Simulation summary

Q: What does r2SCAN give for HfPdAgZn in F-43m?
A: The cell volume is 266.4 Å³ and the number of atoms in the cell is 16.